Sc2CuAl (Fm-3m) | r2SCAN meta-GGA | Sc 3d projected DOS at the Fermi level (states/eV per Sc atom) 0.88 | Cu 3d projected DOS at the Fermi level (states/eV per Cu atom) 0.17 | Al 3p projected DOS at the Fermi level (states/eV per Al atom) 0.28
Mg2Pt3Al (Cmmm) | r2SCAN meta-GGA | Pt 5d projected DOS at the Fermi level (states/eV per Pt atom) 0.13 | Al 3p projected DOS at the Fermi level (states/eV per Al atom) 0.26
Rb2CmNb2O7 (Cmcm) | r2SCAN meta-GGA | N_6d(E_F) of curium in states/(eV·Cm atom) 0.020 | N_5f(E_F) of curium in states/(eV·Cm atom) 0.077 | Nb 4d projected DOS at the Fermi level (states/eV per Nb atom) 0.34 | O 2p projected DOS at the Fermi level (states/eV per O atom) 0.021
YSc2MgPd4 (R-3m) | r2SCAN meta-GGA | Y 4d projected DOS at the Fermi level (states/eV per Y atom) 0.77 | Sc 3d projected DOS at the Fermi level (states/eV per Sc atom) 0.84 | Pd 4d projected DOS at the Fermi level (states/eV per Pd atom) 0.18
Pd5Pt5In2 (C2/m) | r2SCAN meta-GGA | Pd 4d projected DOS at the Fermi level (states/eV per Pd atom) 0.74 | Pt 5d projected DOS at the Fermi level (states/eV per Pt atom) 1.03 | In 5s projected DOS at the Fermi level (states/eV per In atom) 0.081 | In 5p projected DOS at the Fermi level (states/eV per In atom) 0.16
Hf2In4Ga (P4/mbm) | r2SCAN meta-GGA | Hf 5d projected DOS at the Fermi level (states/eV per Hf atom) 0.82 | In 5s projected DOS at the Fermi level (states/eV per In atom) 0.014 | In 5p projected DOS at the Fermi level (states/eV per In atom) 0.19 | Ga 4s projected DOS at the Fermi level (states/eV per Ga atom) 0.011 | Ga 4p projected DOS at the Fermi level (states/eV per Ga atom) 0.19
CaAg11Zn (C2/m) | r2SCAN meta-GGA | Ca 3d projected DOS at the Fermi level (states/eV per Ca atom) 0.38 | Ag 4d projected DOS at the Fermi level (states/eV per Ag atom) 0.039 | Zn 3d projected DOS at the Fermi level (states/eV per Zn atom) 0.005
DyPdGe (Imm2) | r2SCAN meta-GGA | Dy 5d projected DOS at the Fermi level (states/eV per Dy atom) 0.41 | Pd 4d projected DOS at the Fermi level (states/eV per Pd atom) 0.21 | Ge 4s projected DOS at the Fermi level (states/eV per Ge atom) 0.016 | Ge 4p projected DOS at the Fermi level (states/eV per Ge atom) 0.39
FePd9Cu2 (P4/mmm) | r2SCAN meta-GGA | Fe 3d projected DOS at the Fermi level (states/eV per Fe atom) 0.67 | Pd 4d projected DOS at the Fermi level (states/eV per Pd atom) 0.98 | Cu 3d projected DOS at the Fermi level (states/eV per Cu atom) 0.16
ScMgHf2 (P4mm) | r2SCAN meta-GGA | Sc 3d projected DOS at the Fermi level (states/eV per Sc atom) 0.92 | Hf 5d projected DOS at the Fermi level (states/eV per Hf atom) 0.67
CuNiAsS2 (Cmc21) | r2SCAN meta-GGA | Cu 3d projected DOS at the Fermi level (states/eV per Cu atom) 0.31 | Ni 3d projected DOS at the Fermi level (states/eV per Ni atom) 0.58 | As 4s projected DOS at the Fermi level (states/eV per As atom) 0.083 | As 4p projected DOS at the Fermi level (states/eV per As atom) 0.16 | S 3p projected DOS at the Fermi level (states/eV per S atom) 0.38
Y6ZnSi2 (Immm) | r2SCAN meta-GGA | Y 4d projected DOS at the Fermi level (states/eV per Y atom) 0.66 | Zn 3d projected DOS at the Fermi level (states/eV per Zn atom) 0.015 | Si 3p projected DOS at the Fermi level (states/eV per Si atom) 0.15
CaHfNi10 (Pmmm) | r2SCAN meta-GGA | Ca 3d projected DOS at the Fermi level (states/eV per Ca atom) 0.16 | Hf 5d projected DOS at the Fermi level (states/eV per Hf atom) 0.39 | Ni 3d projected DOS at the Fermi level (states/eV per Ni atom) 0.72
SrFeGa4 (Pmma) | r2SCAN meta-GGA | Sr 4d projected DOS at the Fermi level (states/eV per Sr atom) 0.22 | Fe 3d projected DOS at the Fermi level (states/eV per Fe atom) 0.87 | Ga 4s projected DOS at the Fermi level (states/eV per Ga atom) 0.042 | Ga 4p projected DOS at the Fermi level (states/eV per Ga atom) 0.21
Zr3TaV8 (R3m) | r2SCAN meta-GGA | Zr 4d projected DOS at the Fermi level (states/eV per Zr atom) 1.28 | Ta 5d projected DOS at the Fermi level (states/eV per Ta atom) 1.05 | V 3d projected DOS at the Fermi level (states/eV per V atom) 1.28
ScTi6Sn4 (R-3m) | r2SCAN meta-GGA | Sc 3d projected DOS at the Fermi level (states/eV per Sc atom) 0.77 | Ti 3d projected DOS at the Fermi level (states/eV per Ti atom) 0.99 | Sn 5s projected DOS at the Fermi level (states/eV per Sn atom) 0.009 | Sn 5p projected DOS at the Fermi level (states/eV per Sn atom) 0.13
Ti5V7 (P-3m1) | r2SCAN meta-GGA | Ti 3d projected DOS at the Fermi level (states/eV per Ti atom) 1.51 | V 3d projected DOS at the Fermi level (states/eV per V atom) 0.90
IrAg2Ga8 (C2/m) | r2SCAN meta-GGA | Ir 5d projected DOS at the Fermi level (states/eV per Ir atom) 0.25 | Ag 4d projected DOS at the Fermi level (states/eV per Ag atom) 0.051 | Ga 4s projected DOS at the Fermi level (states/eV per Ga atom) 0.058 | Ga 4p projected DOS at the Fermi level (states/eV per Ga atom) 0.20
Mg5Ag3 (I4/mcm) | r2SCAN meta-GGA | Ag 4d projected DOS at the Fermi level (states/eV per Ag atom) 0.012
Rh4Pb5 (Fmmm) | r2SCAN meta-GGA | Rh 4d projected DOS at the Fermi level (states/eV per Rh atom) 0.42 | Pb 6s projected DOS at the Fermi level (states/eV per Pb atom) 0.043 | Pb 6p projected DOS at the Fermi level (states/eV per Pb atom) 0.27
Y4Pd3Al (Pmm2) | r2SCAN meta-GGA | Y 4d projected DOS at the Fermi level (states/eV per Y atom) 0.82 | Pd 4d projected DOS at the Fermi level (states/eV per Pd atom) 0.095 | Al 3p projected DOS at the Fermi level (states/eV per Al atom) 0.57
La2MnRh4As3 (P-4m2) | r2SCAN meta-GGA | La 5d projected DOS at the Fermi level (states/eV per La atom) 0.56 | La 4f projected DOS at the Fermi level (states/eV per La atom) 0.073 | Mn 3d projected DOS at the Fermi level (states/eV per Mn atom) 0.36 | Rh 4d projected DOS at the Fermi level (states/eV per Rh atom) 0.59 | As 4s projected DOS at the Fermi level (states/eV per As atom) 0.017 | As 4p projected DOS at the Fermi level (states/eV per As atom) 0.30
La5Cu2Bi (I4/mcm) | r2SCAN meta-GGA | La 5d projected DOS at the Fermi level (states/eV per La atom) 1.04 | La 4f projected DOS at the Fermi level (states/eV per La atom) 0.11 | Cu 3d projected DOS at the Fermi level (states/eV per Cu atom) 0.12 | Bi 6s projected DOS at the Fermi level (states/eV per Bi atom) 0.026 | Bi 6p projected DOS at the Fermi level (states/eV per Bi atom) 0.16
Y2Ag4Zn3 (Fmmm) | r2SCAN meta-GGA | Y 4d projected DOS at the Fermi level (states/eV per Y atom) 1.09 | Ag 4d projected DOS at the Fermi level (states/eV per Ag atom) 0.041 | Zn 3d projected DOS at the Fermi level (states/eV per Zn atom) 0.010
Sc2Zr (C2/m) | r2SCAN meta-GGA | Sc 3d projected DOS at the Fermi level (states/eV per Sc atom) 0.69 | Zr 4d projected DOS at the Fermi level (states/eV per Zr atom) 0.73
La3Ir2Zn3 (Cmcm) | r2SCAN meta-GGA | La 5d projected DOS at the Fermi level (states/eV per La atom) 0.98 | La 4f projected DOS at the Fermi level (states/eV per La atom) 0.11 | Ir 5d projected DOS at the Fermi level (states/eV per Ir atom) 0.35 | Zn 3d projected DOS at the Fermi level (states/eV per Zn atom) 0.012
TiMo2Ga (Ama2) | r2SCAN meta-GGA | Ti 3d projected DOS at the Fermi level (states/eV per Ti atom) 1.28 | Mo 4d projected DOS at the Fermi level (states/eV per Mo atom) 1.02 | Ga 4s projected DOS at the Fermi level (states/eV per Ga atom) 0.027 | Ga 4p projected DOS at the Fermi level (states/eV per Ga atom) 0.29
EuMg2H6 (P4/mmm) | r2SCAN meta-GGA | Eu 5d projected DOS at the Fermi level (states/eV per Eu atom) 0.008 | Eu 4f projected DOS at the Fermi level (states/eV per Eu atom) 0.081 | H 1s projected DOS at the Fermi level (states/eV per H atom) 0.001
Cr2Ir3B5 (Imm2) | r2SCAN meta-GGA | Cr 3d projected DOS at the Fermi level (states/eV per Cr atom) 0.68 | Ir 5d projected DOS at the Fermi level (states/eV per Ir atom) 0.38 | B 2p projected DOS at the Fermi level (states/eV per B atom) 0.085
Sr4In3 (R-3) | r2SCAN meta-GGA | Sr 4d projected DOS at the Fermi level (states/eV per Sr atom) 0.41 | In 5s projected DOS at the Fermi level (states/eV per In atom) 0.034 | In 5p projected DOS at the Fermi level (states/eV per In atom) 0.73
La3RuIn3Ge2 (P-62m) | r2SCAN meta-GGA | Ge 4p projected DOS at the Fermi level (states/eV per Ge atom) 0.090
VIrSi (Pnma) | r2SCAN meta-GGA | V 3d projected DOS at the Fermi level (states/eV per V atom) 0.13 | Ir 5d projected DOS at the Fermi level (states/eV per Ir atom) 0.038 | Si 3p projected DOS at the Fermi level (states/eV per Si atom) 0.019